According to DFT-r2SCAN, Sc2TiZn6 in P6/mmm has a R(450 nm) of 44 %, a R(550 nm) of 50 %, a R(633 nm) of 56 % and a R(650 nm) of 56 %. At the DFT (LDA) level, NbV4Co in F-43m shows a net magnetic moment μ of 0.11 Bohr magnetons per atom. At the DFT-r2SCAN level, the (10-13) surface of TaNb2B6 in P6/mmm (ending in 3 B over TaNb2) shows an E_vac − EF of 4.35 eV. According to r2SCAN+U and HSE06, CaLa2VO6 in P21/c has an ε(0) of 28.4. At the r2SCAN+rVV10 level, C19H17ClO in P21 shows an average partial charge on carbon by Bader partitioning of 0.02 e, an average partial charge on hydrogen by Bader partitioning of 0.06 e, an average partial charge on oxygen by Bader partitioning of -1.16 e and an average partial charge on chlorine by Bader partitioning of -0.26 e. At the PET-MAD-S 1.6+D3(BJ) (machine-learned potential) level, an ultrathin sheet of MgSb2F8 in C2/m (number of layers: 2) shows a cleavage energy of 0.47 J/m². According to r2SCAN+rVV10 with HSE06 band edges, a Se vacancy (VSe) in Ag2HgGeSe3S in Cm (site at 0.68 0 0.22, multiplicity 2, Wyckoff letter a) (remark: further charges may be stable) has an E_ZPL (hole capture, initial charge +1) of 0.57 eV, a Franck–Condon shift for hole capture at charge +1 of 0.40 eV, an average vibrational quantum for hole capture by a center of charge +1 of 13 meV, a HR factor S, lower limit (h⁺ capture, charge state +1) of 30.4 and a classical barrier for nonradiative hole capture in charge state +1 of 0.02 eV. At the SevenNet-l3i5 (machine-learned potential) level, LaAg2Ga2 in I4/mmm (remark: doubtful: it relaxed to a cell whose proportions differ from the given one's by over 8%) shows a wavenumber of the lowest-lying optical phonon at the Brillouin zone centre (negative if imaginary) of 68.43 cm^-1.